DFT results

Q: What does r2SCAN give for Co4GaSe8 in F-43m, No. 216?
A: The ΔHf is -0.4 eV/atom.

Q: What does r2SCAN+rVV10 give for K2SeBr6 in P4/mnc, No. 128?
A: The average partial charge on potassium by Bader partitioning is 0.87 e, the average partial charge on selenium by Bader partitioning is 0.86 e and the average partial charge on bromine by Bader partitioning is -0.43 e.

Q: What does r2SCAN+rVV10 give for the (130) surface plane of SiTe2 in Ibam, No. 72?
A: The E_surf is 0.2 J/m2.

Q: What does r2SCAN+U give for Mn3TeO8 in Cmc2_1, No. 36?
A: The O 2p orbital occupancy per atom is 5.0 and the centre of gravity of the occupied O 2p states with respect to the top of the valence band is -3.49 eV.

Task: estimate the r2SCAN result for PbNd4Te3 in Cmmm.
Answer: incompressibility 58 GPa

Q: What does r2SCAN give for YPdCuZn in R3m?
A: The interband ε2 at 0.5 eV is 65, the interband ε2 at 0.75 eV is 35, the interband ε2 at 1 eV is 22, the interband ε2 at 1.25 eV is 15, the interband ε2 at 1.5 eV is 12 and the interband ε2 at 2 eV is 9.2.

Task: estimate the r2SCAN+rVV10 shifted to the HSE06 gap result for Ba3Bi2O in Pbam, No. 55.
Answer: static index of refraction (electronic only) 3.07, optical dielectric constant 9.41, index of refraction at 589 nm 3.33, zero-frequency electronic birefringence Δn(0) 0.477, optical birefringence at 589 nm 0.251 and direct absorption onset at α = 1 μm⁻¹ 1.03 eV

Q: What does r2SCAN give for Sc2TiRu3 in P4/mmm?
A: The avg. Bader vol. (Sc) is 9.9 Å^3, the avg. Bader vol. (Ti) is 9.4 Å^3 and the avg. Bader vol. (Ru) is 21.5 Å^3.

Task: estimate the HSE06 result for Sr2PtZn3 in R-3m, No. 166.
Answer: average DOS within approximately ±0.2 eV of the Fermi level 0.509 states/eV per atom

Task: estimate the HSE06 result for CsAuCd2 in R3m.
Answer: calculated band-gap energy 0.0 eV

Task: estimate the r2SCAN result for YCo3C in Pm-3m, No. 221.
Answer: 11 component of the elastic stiffness tensor in Voigt notation 307 GPa, 12 component of the elastic stiffness tensor in Voigt notation 80.9 GPa and 44 component of the elastic stiffness tensor in Voigt notation 55.6 GPa

Task: estimate the PBEsol result for FeCo3 in Pm-3m, No. 221 (remark: doubtful).
Answer: ρ_calc 9.071 g/cm³, average distance from each atom to its closest neighbor 2.469 angstrom and ⟨dNN⟩ (Fe site, 12-fold coordination) 2.469 angstrom

Task: estimate the r2SCAN result for CrMn2Pd in Fm-3m, No. 225.
Answer: volume 15 A^3/atom

Q: What does r2SCAN give for Sr2NiO3 in P4_2/mmc, No. 131?
A: The modulus of rigidity (G) is 70 GPa and the Young's modulus (Y) is 176 GPa.

Task: estimate the SCAN+rVV10 result for a neutral Al vacancy (site 2 of 4) in TiAl7 in C2/m (32-atom cell).
Answer: average DOS within approximately ±0.4 eV of the Fermi level 0.483 states/eV per atom

Q: What does r2SCAN give for Ga2Se2S in Cc?
A: The 11 component of the elastic stiffness tensor in Voigt notation is 54.6 GPa, the 12 component of the elastic stiffness tensor in Voigt notation is 19.7 GPa, the 13 component of the elastic stiffness tensor in Voigt notation is 12.1 GPa, the 22 component of the elastic stiffness tensor in Voigt notation is 64.7 GPa, the 23 component of the elastic stiffness tensor in Voigt notation is 16.9 GPa and the 33 component of the elastic stiffness tensor in Voigt notation is 95.4 GPa.

Task: estimate the r2SCAN result for YbPb in P4/mmm, No. 123 (remark: metallic, and in good metals electrons carry most of the heat).
Answer: Pugh ratio (K/G) 2.02, longitudinal acoustic velocity 2.61 km/s, vt 1.43 km/s, Debye velocity 1.59 km/s, T_Debye 155 K and κph,min 0.33 W/(m K)

Task: estimate the revTPSS result for chalcopyrite AgFeSe2.
Answer: spin moment of iron 3.19 μB

Task: estimate the r2SCAN+rVV10 result for PdI2Br in Pmmn, No. 59.
Answer: visible light transmittance of a 10 nm film 60 %, hyperbolic spectral bandwidth Δ(ħω) 0.51 eV and ⟨ε2^inter⟩ (800–2500 nm) 16

Task: estimate the r2SCAN result for SrBi2IrO6 in P2_1/c, No. 14.
Answer: 44 component of the elastic stiffness tensor in Voigt notation 27.8 GPa, 55 component of the elastic stiffness tensor in Voigt notation 50.4 GPa, 66 component of the elastic stiffness tensor in Voigt notation 35.2 GPa, 15 component of the elastic stiffness tensor in Voigt notation -13.9 GPa, 25 component of the elastic stiffness tensor in Voigt notation -0.7 GPa and 35 component of the elastic stiffness tensor in Voigt notation -15.4 GPa

Task: estimate the r2SCAN with HSE06 band edges result for a Co dopant on a Nb site (Co_Nb) in tetragonal YNbO4 in I4_1/a, No. 88 (remark: further charges may be stable).
Answer: ZPL position for electron capture by a center of charge -1 2.88 eV, lattice relaxation energy for electron capture by the -1 charge state 0.89 eV, mean phonon energy Eph for capture of an electron by the -1 charge state 66 meV, lower bound on the Huang–Rhys factor S for electron capture in charge state -1 13.6, configuration-coordinate crossing-point barrier for electron capture by the -1 charge state 1.11 eV and emission peak energy for radiative electron capture in charge state -1 1.99 eV

Task: estimate the r2SCAN result for the (0001) surface plane of TiMnGe in P-62m, No. 189 (no spin).
Answer: E_surf 2.6 J/m2

Q: What does OFR2 give for Cu4In3Sn3 in P3m1, No. 156?
A: The reflectivity R(λ = 589 nm) is 80.41 %, the index of refraction at 589 nm is 1.990, the extinction coefficient at 589 nm is 5.629, the index of refraction at 193 nm is 0.603 and the extinction coefficient at 193 nm is 1.947.

Task: estimate the r2SCAN+rVV10 with dielectric-dependent hybrid r2SCAN band edges result for AlGaAs2(112) [zincblende (110)]/silicon(110), lattice match 3 (remark: not checked against measurements).
Answer: VBM of the film relative to the substrate -0.28 eV and CBM of the film relative to the substrate 0.47 eV